DFT results

[r2SCAN] LaRuIrSi2 [#119]: reflectance (450 nm) = 39 %, reflectance (550 nm) = 44 %, reflectance (633 nm) = 44 %, reflectance (650 nm) = 44 %
[r2SCAN] Te2SeO7 [#31]: powder d = 2.29 pm/V, largest d with pump and harmonic polarised alike = 3.80 pm/V, Miller ratio = 0.084 pm/V
[HSE06 with spin–orbit coupling] GeB4O7 [#31], n-type conduction: highest power factor over relaxation time (300 K) = 3.8 ×10¹⁰ W/(m K² s), highest power factor over relaxation time (600 K) = 9.9 ×10¹⁰ W/(m K² s), highest power factor over relaxation time (900 K) = 16 ×10¹⁰ W/(m K² s)
[r2SCAN] Ti3NbC [#12]: field gradient Vzz (Nb) = -10.8 ×10²¹ V/m², field gradient's asymmetry (Nb) = 0.09, quadrupole coupling size (Nb) = 83.9 MHz, highest NQR line (Nb) = 14.0 MHz, field gradient Vzz (C) = 0.85 ×10²¹ V/m², field gradient's asymmetry (C) = 0.47
[PBEsol] Ga4PN2Sb [#115]: lowest optical phonon at the zone centre (negative if imaginary) = 48.90 cm⁻¹
[r2SCAN+U+rVV10 shifted to the HSE06 gap] EuFe2Cl8 [P2/c]: theoretical onset above band gap = 0.00 eV, onset of direct absorption at 10 per μm = 1.22 eV, efficiency of an ideal solar cell 0.5 μm thick by direct absorption = 24.9 %
[r2SCAN] Sc2CoAl4Si2 [#139]: volume = 16 Å³/atom
[r2SCAN] Sc12HfIn3 [#123]: magnetisation = 0.17 T, spin polarisation at Fermi level = 34 %
[HSE06] CsSmSnS3 [P21/m] (remark: 4f levels left out): theoretical least direct gap = 1.83 eV, theoretical band gap with spin-orbit coupling = 1.74 eV, theoretical least direct gap with spin-orbit coupling = 1.81 eV
[r2SCAN] Ba2GaSi3 [#69]: wavelength (dip in reflectance) = 660 nm, reflectance (dip in reflectance) = 27 %
[PET-MAD-S 1.6+D3(BJ) (machine-learned potential)] ScGaAlN3 [#107], ε_biax = +1.5% in the (110) plane: volume = 10 Å³/atom
[r2SCAN] CsZnPH4Br4 [#14]: shear modulus = 5 GPa, Young's modulus = 14 GPa
[r2SCAN] Y2Ni3CuGe4 [#115]: states at the Fermi level = 0.38 per eV per atom
[r2SCAN+rVV10 with HSE06 band edges] cubic tantalum carbide (100) contact to rhombohedral LiRhO2(0001) (remark: this method failed a lab check: a barrier's change between two metals on one substrate): electron barrier = 1.75 eV, hole barrier = 1.63 eV
[r2SCAN] Ca2LaAg4 [#71]: formation energy = -0.3 eV/atom
[PBEsol] ZrTiO4 [P-421m], +1% uniaxial strain along [001]: mean electronic relative permittivity = 6.419, long-wavelength refractive index (mean over directions) = 2.534, birefringence (extraordinary less ordinary index) = 0.143; vs experimental value: ZrTiO4 (Pbcn): refractive index = 2.2 (film, at 500 nm)